First-principles data

DFT (LDA) gives NiCu (Pm-3m) a net moment of 0.20 μB per formula unit.